Computed values

Formula; Space group; Case; Functional; Result
Sc2TeSe2; Immm; Br incorporated on the Se sublattice; r²SCAN+rVV10 with HSE06 band edges; "charge-state transition level (+/0) referenced to the VBM 1.32 eV; donor ionization energy (+/0) 0.02 eV"
C; Fd-3m; B on C's site next to a vacancy of C; r2SCAN; "charge-state transition level (+/0) referenced to the VBM 0.47 eV; acceptor ionization energy (0/-) 1.38 eV; charge-state transition level (-/2-) referenced to the VBM 3.77 eV"